Calculated properties

Compound & Symmetry & System & Method & Remark & Result \\
\hline
tetragonal zirconium vanadium silicide ZrVSi & P4/nmm & - & r2SCAN & - & interband ε$_{2}$ at 0.5 eV 47; interband ε$_{2}$ at 0.75 eV 34; interband ε$_{2}$ at 1 eV 31; interband ε$_{2}$ at 1.25 eV 32; interband ε$_{2}$ at 1.5 eV 29; interband ε$_{2}$ at 2 eV 23 \\
Sc2TaRh5B2 & P4/mbm & - & r2SCAN & - & mean ε2 over 800–2500 nm (interband only, no Drude term) 26 \\
orthorhombic lutetium aluminum oxide Lu$_{3}$AlO$_{6}$ & Cmc2$_{1}$ & - & r2SCAN & - & stiffness coefficient c$_{44}$ 68.7 GPa; stiffness coefficient c$_{55}$ 61.4 GPa; stiffness coefficient c$_{66}$ 56.7 GPa \\
orthorhombic strontium aluminum antimonide Sr$_{3}$AlSb$_{3}$ & Cmce & Sb$_\text{Al}$ & HSE06 & - & transition level ε(+2/+1) measured from the VBM 0.15 eV; transition level ε(+2/+1) measured down from the CBM 0.87 eV; transition level ε(+1/0) measured from the VBM 0.42 eV; transition level ε(+1/0) measured down from the CBM 0.60 eV; transition level ε(0/−1) measured from the VBM 0.94 eV; transition level ε(0/−1) measured down from the CBM 0.08 eV \\
BaSr2CaPd & P4/mmm & - & r2SCAN & - & asymmetry parameter η of the Ca EFG tensor 0.00; magnitude of C$_{Q}$(Ca) 3.72 MHz; highest NQR transition frequency for Ca 0.797 MHz \\
monoclinic Y-Mg-Al compound YMg$_{11}$Al & C2/m & - & r2SCAN & - & bulk modulus K 44 GPa \\
MoPt4S6Se4 & P3m1 & - & rev-vdW-DF2 & - & near-Fermi-level density of states (DOS, window half-width ≈ 0.4 eV) 0.292 states/eV per atom \\
rhombohedral nickel telluride Ni$_{3}$Te$_{4}$ & R$\bar{3}$m & under an applied pressure of 10 GPa & HSE06 & - & near-Fermi-level density of states (DOS, window half-width ≈ 0.2 eV) 0.503 states/eV per atom \\
orthorhombic gadolinium scandium sulfide GdScS$_{3}$ & Pnma & - & RPBE & - & formation energy -1.93 eV atom⁻¹ \\
monoclinic S$_{2}$Se$_{2}$SnV & C2/m & - & rev-vdW-DF2 & - & net magnetization 0.09 μB/atom \\
orthorhombic BiGa$_{2}$S$_{8}$Sb & Cmmm & - & HSE06 & - & near-Fermi-level density of states (DOS, window half-width ≈ 0.4 eV) 0.163 states/eV per atom \\
SrZn$_{2}$P$_{2}$(0001)/Ge(111) interface & - & - & r²SCAN+rVV10 with HSE06 band edges & - & valence-band edge of SrZn$_{2}$P$_{2}$ above that of Ge -0.336 eV; conduction-band edge of SrZn$_{2}$P$_{2}$ above that of Ge 0.439 eV \\
LiBaVCl6 & P312 & - & HSE06 & - & magnitude of the largest V magnetic moment within atomic spheres 1.76 Bohr magnetons \\
orthorhombic ordered Hg$_{0.25}$Zn$_{0.75}$Te (110) & Pmn2$_{1}$ & HgTe-terminated, with ZnTe beneath, from the bulk band edges & r²SCAN+rVV10 & - & E$_{vac}$ − E$_{VBM}$ 5.20 eV \\
tetragonal Ti-Fe-Cu compound Ti$_{3}$Fe$_{2}$Cu & P4/mmm & - & r²SCAN with spin–orbit coupling & - & m$_{L}$(Cu) with spins along the c direction 0.001 Bohr magnetons; orbital contribution to the Cu magnetic moment with spins oriented along the a axis 0.003 Bohr magnetons \\
Tl3VSeS3 & R3m & - & PBEsol+DMFT & - & long-time d-shell moment in the paramagnet (maximum over sites) 0.038 Bohr magnetons; largest equal-time local magnetic moment of any d shell 1.736 Bohr magnetons \\
orthorhombic niobium gallium silicide Nb$_{12}$Ga$_{3}$Si & Pmmm & - & r2SCAN & - & Nb 4d PDOS per atom integrated over occupied states 4.3; centroid of the occupied Nb 4d PDOS (E$_{F}$ = 0) -1.92 eV; Ga 4s PDOS per atom integrated over occupied states 1.0; centroid of the occupied Ga 4s PDOS (E$_{F}$ = 0) -7.07 eV; Ga 4p PDOS per atom integrated over occupied states 2.3; centroid of the occupied Ga 4p PDOS (E$_{F}$ = 0) -2.65 eV \\
2H-MoS$_{2}$ & - & N$_\text{S}$, at the chemical potential limit most favorable to the defect & r²SCAN+rVV10 with HSE06 band edges & - & formation energy E$_{f}$ of the defect with charge 0 for a Fermi level at the top of the valence band 1.68 eV; formation energy E$_{f}$ of the defect with charge -1 for a Fermi level at the top of the valence band 1.82 eV \\
tetragonal Ba$_{2}$CoCu$_{2}$O$_{2}$S$_{2}$ & I4/mmm & - & PET-OMat-S (machine-learned potential) & doubtful: it relaxed to a cell whose proportions differ from the given one's by over 8% & minimum optical phonon frequency ω$_{min}$ at the Γ point (imaginary modes negative) 47.71 1/cm \\
tetragonal barium platinum selenide Ba$_{4}$PtSe$_{3}$ & I4/mmm & - & r²SCAN+rVV10 & - & ρ 5.81 g/cm3; E$_{hull}$ (compound itself excluded from the hull) 52 meV/atom; atomisation energy per atom 4.85 eV atom⁻¹ \\
Ni3CuN & Pm-3m & - & PET-OMat-S (machine-learned potential) & - & minimum optical phonon frequency ω$_{min}$ at the Γ point (imaginary modes negative) 148.6 1/cm \\
tetragonal magnesium indium oxide MgIn$_{2}$O$_{4}$ (100) & P4$_{1}$22 & terminated by a half-occupied layer of O, with a half-occupied layer of In, a half-occupied layer of O and MgIn$_{3}$O$_{4}$ beneath & r2SCAN & - & surface energy per unit area 1.72 J m-2 \\
orthorhombic rubidium hafnium fluoride RbHfF$_{5}$ & Cmce & Rb$_\text{i}$ & HSE06 & further charges may be stable & transition level ε(+1/0) measured from the VBM 8.47 eV; transition level ε(+1/0) measured down from the CBM 0.64 eV \\
TiCoRhSi & Cmmm & +1% biaxial strain in the (001) plane & r2SCAN & - & a 5.545 angstrom; b-axis lattice constant 6.764 angstrom; lattice constant c 10.90 angstrom; ρ 7.726 g/cm3; mean nearest-neighbour distance 2.565 angstrom; d$_{min}$(Ti–first shell) 2.536 angstrom \\